Calculated properties

Ti2MoRh [P4/mmm] / DFT-r2SCAN / imaginary part of the interband dielectric function at 3 eV 19 / imaginary part of the interband dielectric function at 5 eV 12
InAl2P3 [Cc] / DFT-r2SCAN (remark: signs depend on the cell's orientation) / SHG coefficient d33 32.8 pm/V / SHG coefficient d11 -23.2 pm/V / SHG coefficient d12 23.2 pm/V / SHG coefficient d32 -16.1 pm/V / SHG coefficient d31 -16.0 pm/V / SHG coefficient d13 0.46 pm/V
MgNiPdGa [F-43m] / DFT-r2SCAN / C11 146 GPa / C12 130 GPa / C44 72.6 GPa
NbPd2 [Immm], neutral Pd vacancy, Pd-rich / DFT-r2SCAN / unrelaxed defect formation energy 2.40 eV / total magnetic moment change ΔM 0.0 μ_B
Cd2SnSiAs4 [I-42m] / r2SCAN+rVV10 / V/N 25.7 Å^3/atom
EuPS3 [P21/c] / r2SCAN+U / average on-site plus induced spin moment μs per Eu 6.98 μ_B
SrTiGeO5 [P21/c] / DFT-r2SCAN / average phonon frequency of the Sr atoms 141 cm-1 / average phonon frequency of the Ti atoms 306 cm-1 / average phonon frequency of the Ge atoms 300 cm-1 / average phonon frequency of the O atoms 445 cm-1
ordered Ga0.25Al0.75Sb0.25As0.75 [Pmm2] / DFT (LDA) / formation energy per atom -0.37 eV per atom